Calculated properties

crystal & symmetry & method & result \\
\hline
orthorhombic Sc$_{3}$GeSe$_{2}$ & No. 71 & DFT (r2SCAN) & unit cell volume 247.9 Å³; number of formula units Z 2; volume per atom 20.66 Å³ \\
ScIn2Se2 & R-3m & r2SCAN+rVV10 & unit cell volume (hexagonal axes) 383.1 Å³; number of atoms in the cell 15 \\
RbSe & P-62m & DFT-PBEsol & conventional cell volume (12 atoms) 449.2 Å³ \\
ScIr3B & Pm-3m & DFT (r2SCAN) & unit cell volume (Z = 1) 69.80 Å³ \\